Calculated properties

r²SCAN, with independent particles gives Y4ZnGa3 [Imm2] a film k at 193 nm of 2.34, a real part of the film's complex refractive index at 193 nm of 1.50 and a film thickness required to reach an optical density of 3 at 193 nm of 46 nm.
r²SCAN, with independent particles predicts that V2Ru3Si (vanadium ruthenium silicide) [P-3m1] has a film k at 193 nm of 2.56, a real part of the film's complex refractive index at 193 nm of 1.27 and a film thickness required to reach an optical density of 3 at 193 nm of 43 nm.
r²SCAN, with independent particles predicts that La2AsCl2 [R-3m] has a film k at 193 nm of 1.24 and a real part of the film's complex refractive index at 193 nm of 2.04.
r²SCAN with the gap of HSE06, with independent particles gives Na5Gd4Si4O16F [I-4] a film k at 193 nm of 0.02 and a real part of the film's complex refractive index at 193 nm of 2.00.
r²SCAN+rVV10, with independent particles predicts that ZnAl2Si (zinc aluminum silicide) [P4/mmm] has a film k at 193 nm of 2.35, a real part of the film's complex refractive index at 193 nm of 0.19 and a film thickness required to reach an optical density of 3 at 193 nm of 51 nm.
r²SCAN+U with the gap of HSE06, with independent particles predicts that Ni4TaNb4Sb3O24 [Cmm2] has a film k at 193 nm of 1.14 and a real part of the film's complex refractive index at 193 nm of 2.18.
r²SCAN with the gap of HSE06, with independent particles gives Ba6Ga2O3N4 [P-1] a film k at 193 nm of 1.04 and a real part of the film's complex refractive index at 193 nm of 2.14.
r²SCAN, with independent particles predicts that Sr2LaCu3O7 [Pmmm] has a film k at 193 nm of 0.51, a real part of the film's complex refractive index at 193 nm of 1.91 and a film thickness required to reach an optical density of 3 at 193 nm of 206 nm.